First-principles data

According to WC, rhombohedral O6 Pb3 Sn1 in R-3 has a volume of the unit cell (hexagonal axes, Z = 3) of 429.9 Å³ and a volume per atom of 14.33 Å³.
At the r2SCAN level, Ti2ON in R-3m shows a unit cell volume (hexagonal axes) of 116.2 Å³ and a number of atoms in the cell of 12.
At the PET-OMat-S (machine-learned potential) level, cubic Ag3 Hf1 K1 Se4 in P-43m shows a unit-cell volume of 278.7 Å³ and a number of atoms in the cell of 9.
At the PBEsol+D4 level, spinel CdAl2O4 in Fd-3m shows a unit-cell volume of 581.4 Å³ and a number of formula units Z of 8.
At the MACE-MPA-0 (machine-learned potential) level, hexagonal Hf1 Re2 in P63/mmc shows a unit cell volume (Z = 4) of 207.8 Å³.
At the r2SCAN level, tetragonal Ge1 W6 in P4/mmm shows a conventional cell volume (28 atoms) of 439.6 Å³.
According to MACE-MPA-0 (machine-learned potential), MnPdAl2 in P4/mmm (remark: doubtful: it relaxed to a cell whose proportions differ from the given one's by over 8%) has a unit cell volume (Z = 1) of 54.03 Å³.
According to HSE06, tetragonal Ge1 S2 in I-42d has a unit cell volume of 295.0 Å³ and a number of formula units Z of 4.